{"formula": "SnPb2CGe2", "sg": "I-4m2", "xc": "GAM", "conventional cell volume [Å³]": 350.9, "number of formula units Z": 2, "volume per atom [Å³]": 29.24}
{"formula": "monoclinic Al4In2N5As", "sg": "#8", "xc": "PET-OMat-S (machine-learned potential)", "conventional cell volume (24 atoms) [Å³]": 334.0}